Computed values

MnTe6O13 (R-3) by r²SCAN + spin-orbit coupling => magnetic anisotropy constant 0.18 MJ/m³, magnetic anisotropy energy 0.32 meV per magnetic atom
LaNi2P2 (P4/nmm) by DFT-r2SCAN => field gradient Vzz (La) -0.10 ×10²¹ V/m², field gradient's asymmetry (La) 0.00, quadrupole coupling size (La) 0.474 MHz, highest NQR line (La) 0.102 MHz
BaTeSe3 (P21/c) by r²SCAN+rVV10 => states at the Fermi level 0.17 per eV per atom
K3PdF6 (P21/c) by DFT-r2SCAN => shear modulus 12.4 GPa, Young's modulus 33.6 GPa, Poisson ratio 0.35, density 3.28 g/cm³, hydrostatic bulk modulus 37.9 GPa, universal anisotropy index 0.71
hexagonal AuSn (10-11)/orthorhombic Sr2SnS4 (100) interface by r²SCAN+rVV10 => shortest distance across 2.47 Å, interface dipole 1.48 eV
Ag5AuF4 (Cm) by r²SCAN shifted to the HSE06 gap => refractive index at long wavelengths 2.37, electronic permittivity 5.64, refractive index at 589 nm 2.71, birefringence at long wavelengths 0.206, birefringence at 589 nm 0.316, onset of direct absorption at 1 per μm 2.16 eV
Ca3SnSe4 (P4/mmm) by strained cells' stresses (r²SCAN+rVV10) => longitudinal modulus, as AMSET was given it 99 GPa
ordered ZrSe0.5Te0.25S1.25 (Cm) by DFT-HSE06 => calculated smallest direct gap 0.931 eV
Th2AlH4 (I4/mcm), holes by r²SCAN + spin-orbit coupling (remark: The undoped crystal's own electrons and holes change the coefficient by 10 μV/K or more up to 10²¹ per cm³ at 300 K, up to 10²¹ at 600 K and up to 10²¹ at 900 K, and the second set's often at heavier doping and lower temperature too. Those values hang on the overlap, and on giving electrons and holes the same relaxation time. r2SCAN can close a real gap. HSE06 gives these bands no gap) => highest power factor over relaxation time (300 K) 0.31 ×10¹⁰ W/(m K² s), highest power factor over relaxation time (600 K) 0.66 ×10¹⁰ W/(m K² s), highest power factor over relaxation time (900 K) 0.34 ×10¹⁰ W/(m K² s)
ordered Ba0.2Sr0.8Te (I4/mmm) by r²SCAN + spin-orbit coupling => undoped conductivity over relaxation time (a, 900 K) 0.00016 ×10¹⁸ per Ω m s, undoped conductivity over relaxation time (c, 900 K) 9e-05 ×10¹⁸ per Ω m s
EuPuF6 (R-3m) by r²SCAN+U => plasma frequency 0.48 eV, rms Fermi velocity 0.42 ×10⁵ m/s, resistivity times mean free path 92.3 ×10⁻¹⁶ Ω m², lowest plasma frequency 0.48 eV, highest plasma frequency 0.50 eV, resistivity times mean free path along best axis 87.8 ×10⁻¹⁶ Ω m²
Rb4KU3O12 (Im-3m) by DFT-HSE06 => sizes of the largest moments within atomic spheres (O) 0.14 μB
Ba8Al10O5(BO3)12 (P-1), fluorine at the oxygen position, most favourable growth environment for this defect, position 2i, (x, y, z) = (0.06, 0.29, 0.87) by r²SCAN with HSE06 band edges => formation energy with Fermi level in mid gap 0.49 eV
NiSi3P2 (P1) by DFT-r2SCAN => elastic constant (C24) -30.1 GPa, elastic constant (C25) -22.5 GPa, elastic constant (C26) 7.3 GPa, elastic constant (C34) 17.5 GPa, elastic constant (C35) 15.3 GPa, elastic constant (C36) -2.2 GPa
WMo2S6 (P-6m2) by r²SCAN and r²SCAN+rVV10 => highest polar longitudinal frequency 472 cm-1
tetragonal As2O5, germanium at the arsenic position, Wyckoff position 4a at (0.1, 0.1, 0), chemical potentials set by the host's decomposition phases by r²SCAN with HSE06 band edges => formation energy with Fermi level at valence band top (charge +1) 1.67 eV, formation energy with Fermi level at valence band top (charge 0) 1.79 eV, formation energy with Fermi level at valence band top (charge -1) 3.31 eV
Ni6Rh5Pt (Immm) by DFT-r2SCAN => states at the Fermi level per eV per atom of its element (Ni 3d) 1.01, states at the Fermi level per eV per atom of its element (Rh 4d) 0.95, states at the Fermi level per eV per atom of its element (Pt 5d) 0.66
Pt2SnO6 (Pnnm) by DFT-r2SCAN => formation energy -1.0 eV per atom
V2RhPt9 (P4/mmm) by DFT-r2SCAN => resistivity times mean free path along worst axis 16.0 ×10⁻¹⁶ Ω m², spin polarisation of current 18 %
1T-SnSe2, strained +4.5% in shear between [11-20] and [1-100] by PET-OMat-S+D3(BJ) (machine-learned potential) => lowest optical phonon at the zone centre (negative if imaginary) 118.7 cm⁻¹
Rh3AgZn4 (P4/mmm) by DFT-r2SCAN => shear modulus 67.2 GPa, Young's modulus 177 GPa, Poisson ratio 0.32, density 10.2 g/cm³, hydrostatic bulk modulus 161 GPa, universal anisotropy index 0.84
Mg2InSbN4 (Pmn21), electrons as charge carriers by HSE06 + spin-orbit coupling => highest power factor over relaxation time (300 K) 1.8 ×10¹⁰ W/(m K² s), highest power factor over relaxation time (600 K) 4.9 ×10¹⁰ W/(m K² s), highest power factor over relaxation time (900 K) 8.8 ×10¹⁰ W/(m K² s)
AgMnPaS4 (Imma) by r²SCAN shifted to the HSE06 gap => refractive index at long wavelengths 2.68, electronic permittivity 7.20, refractive index at 589 nm 3.28, birefringence at long wavelengths 0.159, birefringence at 589 nm 0.337, onset of direct absorption at 1 per μm 2.04 eV
TiTa2C3 (Immm) by DFT-PBEsol => shear modulus 229 GPa, Young's modulus 555 GPa
C20H20F6PS12 (P1) by r²SCAN+rVV10 => states at the Fermi level per eV per atom of its element (C 2p) 0.10, states at the Fermi level per eV per atom of its element (H 1s) 0.001, states at the Fermi level per eV per atom of its element (P 3p) 0.00, states at the Fermi level per eV per atom of its element (S 3p) 0.31, states at the Fermi level per eV per atom of its element (F 2p) 0.00
MgGeAs2 (I-42d), Ge on Mg's site by DFT-HSE06 => emission width at 300 K (hole capture at charge +1) 0.28 eV
Ag2CuGeSe4 (I-4) by DFT-r2SCAN => elastic constant (C16) -0.9 GPa
non-crystalline La0.2Al0.2O0.6, bismuth at the lanthanum position by DFT-HSE06 (remark: this method missed its lab check; a learned potential made the glass) => standard deviation over sites of the vertical level above valence band (charge +1 to 0) 0.27 eV, standard deviation over sites of the vertical level above valence band (charge -1 to 0) 0.50 eV
FeGa2VO6 (C2/c) by r²SCAN+U => largest spin moment within a sphere 3.48 μB
RuSbO4 (I41md) by DFT-r2SCAN => bulk over shear modulus 2.25, longitudinal sound speed 7.19 km/s, transverse sound speed 3.80 km/s, mean sound speed 4.25 km/s, Debye temperature 565 K, minimum lattice thermal conductivity 1.6 W/(m K)
Y5Ge3 (P63/mcm) by DFT-r2SCAN => bulk modulus 74 GPa
RbAlUS4 (P-1) by r²SCAN+rVV10 => energy above hull 39 meV/atom, cohesive energy 4.88 eV/atom, density 4.33 g/cm³, formation energy with spin-orbit coupling -1.612 eV/atom